DFT results

With PBEsol, we obtain for Cd4 Hg2 S1 Se1 Te4 (#5) a cell volume of 762.6 Å³ and a number of atoms in the cell of 24. Calculations on Se3 Te1 (#69) with r2SCAN yield a cell volume of 807.4 Å³ and a number of formula units Z of 8. Calculations on Al1 Lu1 O3 (#12) with PBE yield a cell volume of 234.2 Å³ and a number of atoms in the cell of 20. Calculations on HfZrSeS5 (Pm) with r2SCAN yield a cell volume of 177.0 Å³ and a number of atoms in the cell of 8. Calculations on Ac1 In1 O1 Se2 (#129) with MACE-MPA-0 (machine-learned potential) yield a cell volume of 245.6 Å³ and a number of atoms in the cell of 10. With PBE, we obtain for HfZr2N3 (I4/mmm) a cell volume (Z = 2) of 143.8 Å³. With r2SCAN, we obtain for Mg1 Nb3 O6 (#182) a cell volume of 235.6 Å³, a number of atoms in the cell of 20 and a volume per atom of 11.78 Å³. Calculations on Ba2 In1 Se5 Y1 (#36) with PBEsol yield a cell volume (36 atoms) of 1043 Å³ and a volume per atom of 28.96 Å³. Calculations on B2 Ir2 Zn1 (#139) with r2SCAN yield a cell volume (10 atoms) of 111.0 Å³. Calculations on Co1 Cu2 (#12) with MACE-MPA-0 (machine-learned potential) yield a cell volume of 140.4 Å³ and a number of formula units Z of 4. With PBEsol, we obtain for As1 Ir1 (#194) a cell volume of 65.56 Å³, a number of atoms in the cell of 4 and a volume per atom of 16.39 Å³. With r2SCAN, we obtain for Mg1 Te2 Zn1 (#156) a cell volume (4 atoms) of 124.7 Å³ and a volume per atom of 31.17 Å³.